DFT results

Calculations on SrEr₂O₄ (Pnma) with HSE (remark: 4f levels left out) yield a calculated E_g (direct) of 5.33 eV and a calculated SOC-corrected band gap of 5.31 eV.

With HSE, we obtain for BeIn₂Br₄ (P2₁/m) a calculated E_g (direct) of 3.28 eV and a calculated SOC-corrected band gap of 3.17 eV.

With HSE, we obtain for ScInCrCl₆ (C2) a calculated E_g (direct) of 3.13 eV.

Calculations on FePtPaO₆ (P3̄1c) with HSE yield a calculated E_g (direct) of 2.83 eV and a calculated SOC-corrected band gap of 2.82 eV.